Simulation summary

- Bi3 O7 Ru1 (space group No. 20): r²SCAN B 125 GPa
- CsCl-type PbSe: r2SCAN+rVV10 B 57 GPa [experiment: PbSe (cubic, Fm-3m): bulk modulus 54 GPa (from elastic constants)]